We ran PET-OMat-S (machine-learned potential) on AlInS₂ (#140) and found that its unit cell volume is 379.3 Å³ and its number of atoms in the cell is 16.
When SrAl2HfO6 (R32) is calculated with r2SCAN, the unit-cell volume (hexagonal axes) is 304.7 Å³ and the number of atoms in the cell is 30.
We ran vdW-DF-C09 on AlBIn₃P₅ (#8) and found that its conventional cell volume (20 atoms) is 429.2 Å³.
When O1-nickel dioxide is calculated with LDA (remark: doubtful: it relaxed to a cell whose proportions differ from the given one's by over 8%), the unit cell volume (Z = 1) is 27.73 Å³ and the volume per atom is 9.242 Å³.
When HgSn₈Zn₃ (#221) is calculated with HSE06, the unit-cell volume is 314.4 Å³ and the number of formula units Z is 1.
We ran r²SCANh on Al₂PtRh₂SbTa₃ (#119) and found that its volume of the unit cell is 330.8 Å³, its number of atoms in the cell is 18 and its volume per atom is 18.38 Å³.
When β-lithium aluminide is calculated with LDA, the conventional cell volume is 245.6 Å³ and the number of atoms in the cell is 16.
We ran PBEsol on CoSe (cobalt(II) selenide) (#131) and found that its cell volume V (4 atoms) is 64.37 Å³.
When GePt₂SiTa₂ (#26) is calculated with vdW-DF2, the unit cell volume (12 atoms) is 206.2 Å³.
We ran HSE06 on HKSn (#11) and found that its unit cell volume (Z = 2) is 168.1 Å³.
When C₃GaTi₄ (#194) is calculated with r2SCAN, the volume of the unit cell is 190.4 Å³, the number of atoms in the cell is 16 and the volume per atom is 11.90 Å³.
When As₃Ga₂In₂N (#25) is calculated with PBEsol, the volume of the unit cell (8 atoms) is 174.3 Å³.
When YRu2GeP (I4mm) is calculated with r2SCAN, the cell volume (10 atoms) is 165.5 Å³.
When As₃BiGa₄ (#215) is calculated with LDA, the cell volume V is 193.9 Å³ and the number of formula units Z is 1.
When AlCaCu₅Ga (#63) is calculated with PBEsol, the volume of the conventional unit cell is 459.7 Å³ and the number of atoms in the cell is 32.
When CaTaO₂N (calcium tantalum oxynitride) (#26) is calculated with HSEsol, the cell volume V is 239.8 Å³, the number of formula units Z is 4 and the volume per atom is 11.99 Å³.